- intermetallic WFe2Pt in I-4m2: PBEsol orbital contribution to the magnetic moment of the most magnetic element 0.077 Bohr magnetons, G_VRH 123.2 GPa, isotropic Young's modulus in the Voigt–Reuss–Hill (VRH) scheme 320.7 GPa, C11 356.8 GPa, C12 235.3 GPa, C13 212.7 GPa
- Co11Si5 in Pm-3m: r2SCAN (remark: doubtful) orbital contribution to the magnetic moment of the most magnetic element 0.034 Bohr magnetons
- CsCo2Se2 in I4/mmm: r2SCAN (remark: doubtful) orbital contribution to the magnetic moment of the most magnetic element 0.099 Bohr magnetons